{"formula": "orthorhombic NaTaO3", "sg": "Pnma, no. 62", "case": "negative charge carriers (e⁻)", "xc": "r²SCAN + SOC", "absolute Seebeck coefficient S(T = 300 K) at doping level N = 1e+18 cm⁻³ [μV/K]": -490, "absolute Seebeck coefficient S(T = 300 K) at doping level N = 1e+19 cm⁻³ [μV/K]": -302, "absolute Seebeck coefficient S(T = 300 K) at doping level N = 1e+20 cm⁻³ [μV/K]": -156, "absolute Seebeck coefficient S(T = 300 K) at doping level N = 1e+21 cm⁻³ [μV/K]": -68}
{"formula": "BaZnGe", "sg": "P6_3/mmc, no. 194", "case": "negative charge carriers (e⁻)", "xc": "HSE06 + SOC", "absolute Seebeck coefficient S(T = 300 K) at doping level N = 1e+18 cm⁻³ [μV/K]": -2, "absolute Seebeck coefficient S(T = 300 K) at doping level N = 1e+19 cm⁻³ [μV/K]": -2, "absolute Seebeck coefficient S(T = 300 K) at doping level N = 1e+21 cm⁻³ [μV/K]": -11}
{"formula": "Ruddlesden-Popper Ca3Ti2O7", "case": "negative charge carriers (e⁻)", "xc": "HSE06 + SOC", "absolute Seebeck coefficient S(T = 300 K) at doping level N = 1e+18 cm⁻³ [μV/K]": -573, "absolute Seebeck coefficient S(T = 300 K) at doping level N = 1e+19 cm⁻³ [μV/K]": -375, "absolute Seebeck coefficient S(T = 300 K) at doping level N = 1e+20 cm⁻³ [μV/K]": -184, "absolute Seebeck coefficient S(T = 300 K) at doping level N = 1e+21 cm⁻³ [μV/K]": -36}
{"formula": "CdZn4Te4Se", "sg": "Imm2, no. 44", "case": "p-type transport", "xc": "r²SCAN + SOC", "absolute Seebeck coefficient S(T = 300 K) at doping level N = 1e+18 cm⁻³ [μV/K]": 429, "absolute Seebeck coefficient S(T = 300 K) at doping level N = 1e+19 cm⁻³ [μV/K]": 247, "absolute Seebeck coefficient S(T = 300 K) at doping level N = 1e+20 cm⁻³ [μV/K]": 109, "absolute Seebeck coefficient S(T = 300 K) at doping level N = 1e+21 cm⁻³ [μV/K]": 28}
{"formula": "Cs2PtF6", "sg": "P-3m1", "case": "holes", "xc": "HSE06 + SOC", "remark": "The holes are so heavy that they may hop rather than move in bands, which the calculation assumes", "absolute Seebeck coefficient S(T = 300 K) at doping level N = 1e+18 cm⁻³ [μV/K]": 802, "absolute Seebeck coefficient S(T = 300 K) at doping level N = 1e+19 cm⁻³ [μV/K]": 603, "absolute Seebeck coefficient S(T = 300 K) at doping level N = 1e+20 cm⁻³ [μV/K]": 404, "absolute Seebeck coefficient S(T = 300 K) at doping level N = 1e+21 cm⁻³ [μV/K]": 199}
{"formula": "ZnBeS2", "sg": "Pmn2_1, no. 31", "case": "negative charge carriers (e⁻)", "xc": "r²SCAN + SOC", "absolute Seebeck coefficient S(T = 300 K) at doping level N = 1e+18 cm⁻³ [μV/K]": -394, "absolute Seebeck coefficient S(T = 300 K) at doping level N = 1e+19 cm⁻³ [μV/K]": -205, "absolute Seebeck coefficient S(T = 300 K) at doping level N = 1e+20 cm⁻³ [μV/K]": -86, "absolute Seebeck coefficient S(T = 300 K) at doping level N = 1e+21 cm⁻³ [μV/K]": -29}
{"formula": "Sr3Al2MoO9", "sg": "P-3m1", "case": "holes", "xc": "HSE06 + SOC", "absolute Seebeck coefficient S(T = 300 K) at doping level N = 1e+18 cm⁻³ [μV/K]": 591, "absolute Seebeck coefficient S(T = 300 K) at doping level N = 1e+19 cm⁻³ [μV/K]": 396, "absolute Seebeck coefficient S(T = 300 K) at doping level N = 1e+20 cm⁻³ [μV/K]": 222, "absolute Seebeck coefficient S(T = 300 K) at doping level N = 1e+21 cm⁻³ [μV/K]": 125}
{"formula": "antiperovskite Sr3SnO", "sg": "Pm-3m, no. 221", "case": "negative charge carriers (e⁻)", "xc": "HSE06 + SOC", "absolute Seebeck coefficient S(T = 300 K) at doping level N = 1e+18 cm⁻³ [μV/K]": -75, "absolute Seebeck coefficient S(T = 300 K) at doping level N = 1e+19 cm⁻³ [μV/K]": -98, "absolute Seebeck coefficient S(T = 300 K) at doping level N = 1e+20 cm⁻³ [μV/K]": -46}
{"formula": "BaAuSe3", "sg": "P2_1/m, no. 11", "case": "p-type transport", "xc": "HSE06 + SOC", "absolute Seebeck coefficient S(T = 300 K) at doping level N = 1e+18 cm⁻³ [μV/K]": -2, "absolute Seebeck coefficient S(T = 300 K) at doping level N = 1e+19 cm⁻³ [μV/K]": -2, "absolute Seebeck coefficient S(T = 300 K) at doping level N = 1e+20 cm⁻³ [μV/K]": 2, "absolute Seebeck coefficient S(T = 300 K) at doping level N = 1e+21 cm⁻³ [μV/K]": -3}
{"formula": "Li2B2Se5", "sg": "C2/c, no. 15", "case": "negative charge carriers (e⁻)", "xc": "HSE06 + SOC", "absolute Seebeck coefficient S(T = 300 K) at doping level N = 1e+18 cm⁻³ [μV/K]": -478, "absolute Seebeck coefficient S(T = 300 K) at doping level N = 1e+19 cm⁻³ [μV/K]": -282, "absolute Seebeck coefficient S(T = 300 K) at doping level N = 1e+20 cm⁻³ [μV/K]": -108}
{"formula": "In2Ti2O7", "sg": "C2/m, no. 12", "case": "negative charge carriers (e⁻)", "xc": "HSE06 + SOC", "absolute Seebeck coefficient S(T = 300 K) at doping level N = 1e+18 cm⁻³ [μV/K]": -499, "absolute Seebeck coefficient S(T = 300 K) at doping level N = 1e+19 cm⁻³ [μV/K]": -306, "absolute Seebeck coefficient S(T = 300 K) at doping level N = 1e+20 cm⁻³ [μV/K]": -150, "absolute Seebeck coefficient S(T = 300 K) at doping level N = 1e+21 cm⁻³ [μV/K]": -85}
{"formula": "Sc2GaF9", "sg": "P-3m1, no. 164", "case": "p-type transport", "xc": "HSE06 + SOC", "absolute Seebeck coefficient S(T = 300 K) at doping level N = 1e+18 cm⁻³ [μV/K]": 812, "absolute Seebeck coefficient S(T = 300 K) at doping level N = 1e+19 cm⁻³ [μV/K]": 614, "absolute Seebeck coefficient S(T = 300 K) at doping level N = 1e+20 cm⁻³ [μV/K]": 415, "absolute Seebeck coefficient S(T = 300 K) at doping level N = 1e+21 cm⁻³ [μV/K]": 218}
{"formula": "NaAlSe2", "sg": "I4/mcm, no. 140", "case": "negative charge carriers (e⁻)", "xc": "HSE06 + SOC", "absolute Seebeck coefficient S(T = 300 K) at doping level N = 1e+18 cm⁻³ [μV/K]": -292, "absolute Seebeck coefficient S(T = 300 K) at doping level N = 1e+19 cm⁻³ [μV/K]": -119, "absolute Seebeck coefficient S(T = 300 K) at doping level N = 1e+20 cm⁻³ [μV/K]": -31}
{"formula": "Cd4Te2SeS", "sg": "I-42m", "case": "holes", "xc": "HSE06 + SOC", "absolute Seebeck coefficient S(T = 300 K) at doping level N = 1e+18 cm⁻³ [μV/K]": 387, "absolute Seebeck coefficient S(T = 300 K) at doping level N = 1e+19 cm⁻³ [μV/K]": 211, "absolute Seebeck coefficient S(T = 300 K) at doping level N = 1e+20 cm⁻³ [μV/K]": 107, "absolute Seebeck coefficient S(T = 300 K) at doping level N = 1e+21 cm⁻³ [μV/K]": 41}
{"formula": "BaAgSb", "sg": "P63/mmc", "case": "electrons", "xc": "HSE06 + SOC", "absolute Seebeck coefficient S(T = 300 K) at doping level N = 1e+18 cm⁻³ [μV/K]": -482, "absolute Seebeck coefficient S(T = 300 K) at doping level N = 1e+19 cm⁻³ [μV/K]": -287, "absolute Seebeck coefficient S(T = 300 K) at doping level N = 1e+20 cm⁻³ [μV/K]": -116, "absolute Seebeck coefficient S(T = 300 K) at doping level N = 1e+21 cm⁻³ [μV/K]": -44}
{"formula": "BeAlB", "sg": "F-43m, no. 216", "case": "negative charge carriers (e⁻)", "xc": "r²SCAN + SOC", "remark": "The undoped crystal's own electrons and holes change the coefficient by 10 μV/K or more up to 10¹⁹ per cm³ at 300 K, up to 10²⁰ at 600 K and up to 10²⁰ at 900 K, and the second set's often at heavier doping and lower temperature too. Those values, of which some even have their sign reversed, hang on the gap, and on giving electrons and holes the same relaxation time. r2SCAN can close a real gap. HSE06 gives these bands a gap of 0.24 eV", "absolute Seebeck coefficient S(T = 300 K) at doping level N = 1e+18 cm⁻³ [μV/K]": 20, "absolute Seebeck coefficient S(T = 300 K) at doping level N = 1e+19 cm⁻³ [μV/K]": -19, "absolute Seebeck coefficient S(T = 300 K) at doping level N = 1e+20 cm⁻³ [μV/K]": -82, "absolute Seebeck coefficient S(T = 300 K) at doping level N = 1e+21 cm⁻³ [μV/K]": -24}
{"formula": "La2SiO5", "sg": "C2/c, no. 15", "case": "p-type transport", "xc": "HSE06 + SOC", "absolute Seebeck coefficient S(T = 300 K) at doping level N = 1e+18 cm⁻³ [μV/K]": 637, "absolute Seebeck coefficient S(T = 300 K) at doping level N = 1e+19 cm⁻³ [μV/K]": 439, "absolute Seebeck coefficient S(T = 300 K) at doping level N = 1e+20 cm⁻³ [μV/K]": 246, "absolute Seebeck coefficient S(T = 300 K) at doping level N = 1e+21 cm⁻³ [μV/K]": 73}
{"formula": "CaBi2ZrO6", "sg": "R3, no. 146", "case": "p-type transport", "xc": "r²SCAN + SOC", "remark": "The holes are so heavy that they may hop rather than move in bands, which the calculation assumes", "absolute Seebeck coefficient S(T = 300 K) at doping level N = 1e+18 cm⁻³ [μV/K]": 780, "absolute Seebeck coefficient S(T = 300 K) at doping level N = 1e+19 cm⁻³ [μV/K]": 581, "absolute Seebeck coefficient S(T = 300 K) at doping level N = 1e+20 cm⁻³ [μV/K]": 384, "absolute Seebeck coefficient S(T = 300 K) at doping level N = 1e+21 cm⁻³ [μV/K]": 188}
{"formula": "BiGaO3", "sg": "P4mm, no. 99", "case": "p-type transport", "xc": "r²SCAN + SOC", "absolute Seebeck coefficient S(T = 300 K) at doping level N = 1e+18 cm⁻³ [μV/K]": 563, "absolute Seebeck coefficient S(T = 300 K) at doping level N = 1e+19 cm⁻³ [μV/K]": 366, "absolute Seebeck coefficient S(T = 300 K) at doping level N = 1e+20 cm⁻³ [μV/K]": 179, "absolute Seebeck coefficient S(T = 300 K) at doping level N = 1e+21 cm⁻³ [μV/K]": 61}
{"formula": "C6H4N10S2Zn", "sg": "C2/c, no. 15", "case": "negative charge carriers (e⁻)", "xc": "r²SCAN + SOC", "remark": "The undoped crystal's own electrons and holes change the coefficient by 10 μV/K or more up to 10¹⁸ per cm³ at 900 K, and the second set's often at heavier doping and lower temperature too. Those values hang on the gap, and on giving electrons and holes the same relaxation time. r2SCAN usually makes a gap too narrow. HSE06 gives these bands a gap of 2.39 eV", "absolute Seebeck coefficient S(T = 300 K) at doping level N = 1e+18 cm⁻³ [μV/K]": -624, "absolute Seebeck coefficient S(T = 300 K) at doping level N = 1e+19 cm⁻³ [μV/K]": -426, "absolute Seebeck coefficient S(T = 300 K) at doping level N = 1e+20 cm⁻³ [μV/K]": -236, "absolute Seebeck coefficient S(T = 300 K) at doping level N = 1e+21 cm⁻³ [μV/K]": -76}
{"formula": "ThAu2Si2", "sg": "I4/mmm", "case": "holes", "xc": "r²SCAN + SOC", "remark": "The undoped crystal's own electrons and holes change the coefficient by 10 μV/K or more up to 10²¹ per cm³ at 300 K, up to 10²¹ at 600 K and up to 10²¹ at 900 K, and the second set's often at heavier doping and lower temperature too. Those values, of which some even have their sign reversed, hang on the overlap, and on giving electrons and holes the same relaxation time. r2SCAN can close a real gap", "absolute Seebeck coefficient S(T = 300 K) at doping level N = 1e+18 cm⁻³ [μV/K]": 4, "absolute Seebeck coefficient S(T = 300 K) at doping level N = 1e+19 cm⁻³ [μV/K]": 4, "absolute Seebeck coefficient S(T = 300 K) at doping level N = 1e+20 cm⁻³ [μV/K]": 3, "absolute Seebeck coefficient S(T = 300 K) at doping level N = 1e+21 cm⁻³ [μV/K]": -1}
{"formula": "cubic Na3Sb", "sg": "Fm-3m, no. 225", "case": "p-type transport", "xc": "r²SCAN + SOC", "remark": "The undoped crystal's own electrons and holes change the coefficient by 10 μV/K or more up to 10¹⁸ per cm³ at 900 K, and the second set's often at heavier doping and lower temperature too. Those values hang on the gap, and on giving electrons and holes the same relaxation time. r2SCAN usually makes a gap too narrow. HSE06 gives these bands a gap of 0.96 eV", "absolute Seebeck coefficient S(T = 300 K) at doping level N = 1e+18 cm⁻³ [μV/K]": 557, "absolute Seebeck coefficient S(T = 300 K) at doping level N = 1e+19 cm⁻³ [μV/K]": 361, "absolute Seebeck coefficient S(T = 300 K) at doping level N = 1e+20 cm⁻³ [μV/K]": 179, "absolute Seebeck coefficient S(T = 300 K) at doping level N = 1e+21 cm⁻³ [μV/K]": 65}
{"formula": "CsVO3", "sg": "Pbcm, no. 57", "case": "p-type transport", "xc": "r²SCAN + SOC", "remark": "The holes are so heavy that they may hop rather than move in bands, which the calculation assumes", "absolute Seebeck coefficient S(T = 300 K) at doping level N = 1e+18 cm⁻³ [μV/K]": 808, "absolute Seebeck coefficient S(T = 300 K) at doping level N = 1e+19 cm⁻³ [μV/K]": 610, "absolute Seebeck coefficient S(T = 300 K) at doping level N = 1e+20 cm⁻³ [μV/K]": 412, "absolute Seebeck coefficient S(T = 300 K) at doping level N = 1e+21 cm⁻³ [μV/K]": 215}
{"formula": "LiGeBO4", "sg": "I-4, no. 82", "case": "p-type transport", "xc": "r²SCAN + SOC", "absolute Seebeck coefficient S(T = 300 K) at doping level N = 1e+18 cm⁻³ [μV/K]": 829, "absolute Seebeck coefficient S(T = 300 K) at doping level N = 1e+19 cm⁻³ [μV/K]": 631, "absolute Seebeck coefficient S(T = 300 K) at doping level N = 1e+20 cm⁻³ [μV/K]": 432, "absolute Seebeck coefficient S(T = 300 K) at doping level N = 1e+21 cm⁻³ [μV/K]": 236}
{"formula": "Cu2Ga2Te3S", "sg": "C2, no. 5", "case": "negative charge carriers (e⁻)", "xc": "r²SCAN + SOC", "remark": "The undoped crystal's own electrons and holes change the coefficient by 10 μV/K or more up to 10¹⁸ per cm³ at 900 K, and the second set's often at heavier doping and lower temperature too. Those values hang on the gap, and on giving electrons and holes the same relaxation time. r2SCAN usually makes a gap too narrow. HSE06 gives these bands a gap of 1.36 eV", "absolute Seebeck coefficient S(T = 300 K) at doping level N = 1e+18 cm⁻³ [μV/K]": -241, "absolute Seebeck coefficient S(T = 300 K) at doping level N = 1e+19 cm⁻³ [μV/K]": -130, "absolute Seebeck coefficient S(T = 300 K) at doping level N = 1e+20 cm⁻³ [μV/K]": -69}
{"formula": "iridarsenite (IrAs2)", "sg": "P2_1/c, no. 14", "case": "p-type transport", "xc": "r²SCAN + SOC", "remark": "The undoped crystal's own electrons and holes change the coefficient by 10 μV/K or more up to 10¹⁸ per cm³ at 900 K, and the second set's often at heavier doping and lower temperature too. Those values hang on the gap, and on giving electrons and holes the same relaxation time. r2SCAN usually makes a gap too narrow. HSE06 gives these bands a gap of 1.28 eV", "absolute Seebeck coefficient S(T = 300 K) at doping level N = 1e+18 cm⁻³ [μV/K]": 505, "absolute Seebeck coefficient S(T = 300 K) at doping level N = 1e+19 cm⁻³ [μV/K]": 313, "absolute Seebeck coefficient S(T = 300 K) at doping level N = 1e+20 cm⁻³ [μV/K]": 160, "absolute Seebeck coefficient S(T = 300 K) at doping level N = 1e+21 cm⁻³ [μV/K]": 76}
{"formula": "Ge2ON2", "sg": "Cmc21", "case": "holes", "xc": "HSE06 + SOC", "absolute Seebeck coefficient S(T = 300 K) at doping level N = 1e+18 cm⁻³ [μV/K]": 637, "absolute Seebeck coefficient S(T = 300 K) at doping level N = 1e+19 cm⁻³ [μV/K]": 440, "absolute Seebeck coefficient S(T = 300 K) at doping level N = 1e+20 cm⁻³ [μV/K]": 251, "absolute Seebeck coefficient S(T = 300 K) at doping level N = 1e+21 cm⁻³ [μV/K]": 105}
{"formula": "MgZnO2", "sg": "R-3m, no. 166", "case": "p-type transport", "xc": "HSE06 + SOC", "absolute Seebeck coefficient S(T = 300 K) at doping level N = 1e+18 cm⁻³ [μV/K]": 691, "absolute Seebeck coefficient S(T = 300 K) at doping level N = 1e+19 cm⁻³ [μV/K]": 494, "absolute Seebeck coefficient S(T = 300 K) at doping level N = 1e+20 cm⁻³ [μV/K]": 302, "absolute Seebeck coefficient S(T = 300 K) at doping level N = 1e+21 cm⁻³ [μV/K]": 164}
{"formula": "alpha-P3N5", "sg": "C2/c, no. 15", "case": "negative charge carriers (e⁻)", "xc": "r²SCAN + SOC", "absolute Seebeck coefficient S(T = 300 K) at doping level N = 1e+18 cm⁻³ [μV/K]": -612, "absolute Seebeck coefficient S(T = 300 K) at doping level N = 1e+19 cm⁻³ [μV/K]": -415, "absolute Seebeck coefficient S(T = 300 K) at doping level N = 1e+20 cm⁻³ [μV/K]": -223}
{"formula": "Sr2LaTa3O11", "sg": "Immm", "case": "holes", "xc": "r²SCAN + SOC", "absolute Seebeck coefficient S(T = 300 K) at doping level N = 1e+18 cm⁻³ [μV/K]": 641, "absolute Seebeck coefficient S(T = 300 K) at doping level N = 1e+19 cm⁻³ [μV/K]": 443, "absolute Seebeck coefficient S(T = 300 K) at doping level N = 1e+20 cm⁻³ [μV/K]": 250, "absolute Seebeck coefficient S(T = 300 K) at doping level N = 1e+21 cm⁻³ [μV/K]": 88}
{"formula": "SrZnO2", "sg": "P3121", "case": "holes", "xc": "r²SCAN + SOC", "absolute Seebeck coefficient S(T = 300 K) at doping level N = 1e+18 cm⁻³ [μV/K]": 725, "absolute Seebeck coefficient S(T = 300 K) at doping level N = 1e+19 cm⁻³ [μV/K]": 528, "absolute Seebeck coefficient S(T = 300 K) at doping level N = 1e+20 cm⁻³ [μV/K]": 334, "absolute Seebeck coefficient S(T = 300 K) at doping level N = 1e+21 cm⁻³ [μV/K]": 162}
{"formula": "CaHfO3", "sg": "R-3c, no. 167", "case": "p-type transport", "xc": "r²SCAN + SOC", "absolute Seebeck coefficient S(T = 300 K) at doping level N = 1e+18 cm⁻³ [μV/K]": 484, "absolute Seebeck coefficient S(T = 300 K) at doping level N = 1e+19 cm⁻³ [μV/K]": 292, "absolute Seebeck coefficient S(T = 300 K) at doping level N = 1e+20 cm⁻³ [μV/K]": 140, "absolute Seebeck coefficient S(T = 300 K) at doping level N = 1e+21 cm⁻³ [μV/K]": 111}